Calculated properties

HSE06, on the structure from r2SCAN+U, of the electrons alone, at long wavelengths gives NbTiO<sub>4</sub> (I4<sub>1</sub>md, tetragonal) a HSE06 refractive index of 2.415 and a birefringence at the HSE06 level of 0.308.